GaZr2 (I4/mcm), neutral Zr monovacancy, zirconium-rich environment; DFT-r2SCAN (remark: ends as Ga on Zr's site beside a vacancy of Ga); unrelaxed formation energy E_f 4.01 eV; ΔM_net 0.0 μB
I4/m Ti5Te4(110) on R-3m Bi2Se3(0001); r2SCAN+rVV10 with HSE06 band edges (remark: this method failed a lab check: a barrier's change between two metals on one substrate); φ_Bp 1.26 eV
V2TiHf2Se10 (P-3m1); DFT (LDA); bulk elastic modulus 41 GPa
matteuccite (NaHSO4·H2O); DFT-r2SCAN; average Bader volume per Na atom 8.6 Å3; average Bader volume per H atom 1.8 Å3; average Bader volume per S atom 3.7 Å3; average Bader volume per O atom 17.6 Å3
VZnSF5 (P-1); DFT-r2SCAN; ΔH_f -2.50 eV/atom
PtCuF6 (P-1), temperature: 300 K; DFT-r2SCAN; frequency below which phonons contribute 50% of κ_L in 100 nm grains 58 1/cm; frequency below which phonons contribute 90% of κ_L in 100 nm grains 168 1/cm
AuRhNi2 (P4/mmm); DFT-HSE06; theoretical bandgap energy 0.00 eV
β-TiBr3; r2SCAN+U+rVV10; molecular-field ordering temperature 640 K; Θ_CW -700 K; spin wave (SW) bandwidth W_SW 315 meV; maximum magnon velocity 150 km/s
Rh8Mg (I4/mmm); DFT-r2SCAN; interband ε_2 at 3 eV 15; interband ε_2 at 5 eV 4.8
PbSnGe4Si10 (Amm2), biaxially strained by -0.75% in the (010) plane; GFN1-xTB (tight binding); volume per atom 23.9 Å³/atom
SnZrAgS4 (Imma); DFT-r2SCAN; ε_1 at 633 nm 5.1; imaginary relative permittivity (2nk) at 633 nm 4.9
Pt8Ti2Si (Immm); DFT-r2SCAN; average QTAIM charge of Ti 1.69 e; average QTAIM charge of Pt -0.65 e; average QTAIM charge of Si 1.81 e
Cs2Cu(CO3)2 (C2/m); DFT-HSE06; largest unsigned sphere-projected magnetic moment among copper sites 0.73 μB
distorted perovskite HfCaS3, Hf self-interstitial, defect formation energy minimized over growth conditions; r2SCAN with HSE06 band edges (remark: further charges may be stable); formation energy (E_F = E_g/2) 0.43 eV
Hf3Ca2O8 (C2/m), electrons as charge carriers; r2SCAN+SOC; largest ratio of power factor to scattering time at 300 K with a thermopower of at least 100 μV/K in magnitude 5.1 ×10¹⁰ W/(m K² s); largest ratio of power factor to scattering time at 600 K with a thermopower of at least 100 μV/K in magnitude 20 ×10¹⁰ W/(m K² s)
Ru3Ta2Ti (P4/mmm); DFT-r2SCAN (remark: metallic, and in good metals electrons carry most of the heat); B/G 2.82; v_l 5.37 km/s; transverse sound velocity 2.64 km/s; average acoustic velocity 2.96 km/s; Debye temperature 356 K; κ_min 0.96 W m⁻¹ K⁻¹
Pt3MoSe2Te6 (P3m1); r2SCAN+rVV10; DOS within ~0.4 eV of E_F 0.452 states/eV per atom
Ca3Pt on amorphous HfO2; DFT-r2SCAN (remark: a learned potential made the glass); metal work function after separation from the dielectric 2.778 eV
URh2Li2S6 (C2/m); DFT-r2SCAN; valence-band separation E_v1 − E_v2 within the VBM spin channel 0.01 eV
Bi4ZrHf (I422); r2SCAN+rVV10; G 39.5 GPa; modulus of elasticity 102 GPa; ν 0.30; density 11.7 g/cc; inverse volume compressibility 83.3 GPa; universal elastic anisotropy (A_U) 0.26
amorphous Si18Te8Se74 (at.%); r2SCAN with HSE06's shift (remark: a learned potential made the glass); real part of the refractive index at 1550 nm 2.505
Cr(110) on Ti-ended PbTiO3(100) (tetragonal perovskite structure); r2SCAN+rVV10; separation between the metal and substrate slabs 1.43 Å
V2AlO4 (I4_1md); r2SCAN+U; largest altermagnetic splitting between spin-up and spin-down bands 0.33 eV; average AM spin splitting 0.055 eV
SrMgV(PO4)2 (P-1); r2SCAN+U; energy above the convex hull 18 meV/atom; density 3.74 g/cc
Ag4SiGeS6 (Cm); BLYP (remark: doubtful: the gap is so narrow that the bands may be crossed or inverted); theoretical bandgap energy 0.11 eV
LaCu4P3 (P4/nmm); DFT-r2SCAN; ħω_p,a 3.2 eV; ħω_p,c 2.7 eV
Ti2BaO5 (Pnma), O self-interstitial; r2SCAN with HSE06 band edges; zero-phonon line for hole capture in charge state -2 2.69 eV; lattice reorganization energy λ (h⁺ capture, initial q = -2) 1.33 eV; ⟨ħω⟩ (h⁺ capture, initial q = -2) 51 meV; lower bound on the Huang–Rhys factor S for hole capture in charge state -2 26.2; ΔE_b (classical, nonradiative hole capture, q = -2) 0.35 eV; peak photon energy emitted if hole capture by the -2 charge state is radiative 1.36 eV
AgCdAlTe3 (Cm); DFT-PBEsol; G_VRH 15.64 GPa; VRH-averaged elastic modulus E 42.17 GPa; ν_VRH 0.348; polycrystalline longitudinal elastic wave velocity v_l 3.471 km/s; polycrystalline transverse sound velocity 1.676 km/s
Ag3Pt (Pm-3m); DFT-r2SCAN; differential Raman cross section per unit volume of the strongest line 0 ×10⁻⁹ per cm per sr; Raman scattering efficiency integrated over the whole spectrum 0 ×10⁻⁹ per cm per sr
antiperovskite InSc3N, neutral N monovacancy, nitrogen-rich environment; DFT-r2SCAN; formation energy 5.30 eV
Na2InCrS4 (P2/m); DFT-HSE06; theoretical bandgap energy 2.48 eV
(010) Co2TaB surface (P2_1/c), terminated by 2 Co over TaB; DFT-r2SCAN; vertical relaxation of surface cobalt (negative towards the centre of the slab) -0.07 Å